Compound & Symmetry & Method & Result \\
\hline
GaAlP2 & R3m & r2SCAN & unit cell volume (hexagonal axes, 12 atoms) 245.0 Å³ \\
Ga$_{4}$SbAsBi$_{2}$ & I-4 & N12 & unit cell volume 459.2 Å³; number of formula units Z 2; volume per atom 28.70 Å³ \\
Li$_{4}$NCl & R-3m & LDA & unit cell volume (hexagonal axes, 18 atoms) 214.8 Å³ \\
NiSnIn & Imma & SevenNet-0 (machine-learned potential) & unit cell volume 244.8 Å³; number of atoms in the cell 12 \\
Ti$_{3}$Hf$_{3}$N$_{8}$ & Imm2 & r2SCAN & unit cell volume 337.8 Å³; number of formula units Z 2 \\
CaMg$_{2}$S$_{3}$ & Immm & PET-OMat-S (machine-learned potential) & unit cell volume (12 atoms) 236.7 Å³ \\
Ta11Rh4 & P42/mnm & r2SCAN & unit cell volume 506.4 Å³; number of formula units Z 2 \\
K$_{2}$Sc$_{12}$Ge$_{3}$P$_{2}$S$_{10}$ & C2/m & r2SCAN & unit cell volume 1245 Å³; number of atoms in the cell 58; volume per atom 21.46 Å³ \\
SrGe$_{2}$Br$_{6}$ & C2/m & r²SCAN+rVV10 & unit cell volume 571.3 Å³; number of formula units Z 2 \\
Ce$_{2}$AlVO$_{6}$ & P2$_{1}$/c & r²SCAN+U & unit cell volume 228.4 Å³; number of formula units Z 2 \\
Ag4I3Cl & Pm-3m & vdW-DF3-opt2 & unit cell volume 211.5 Å³; number of atoms in the cell 8; volume per atom 26.44 Å³ \\
AlO3Ti & R3m, rhombohedral & HSE06 & unit cell volume (hexagonal axes) 155.6 Å³; number of atoms in the cell 15 \\
ordered Mg$_{0.5}$Zn$_{0.5}$O & Cmmm & r2SCAN & unit cell volume 197.3 Å³; number of atoms in the cell 16; volume per atom 12.33 Å³ \\
BaAgCuPb$_{2}$ & P4/nmm & PBEsol & unit cell volume (10 atoms) 257.8 Å³ \\
damiaoite (PtIn$_{2}$) & - & PET-OMAD-S (machine-learned potential) & unit cell volume 259.0 Å³; number of atoms in the cell 12; volume per atom 21.58 Å³ \\
ScGe$_{2}$GaTe$_{5}$ & P3m1 & rVV10 & unit cell volume 265.5 Å³; number of formula units Z 1 \\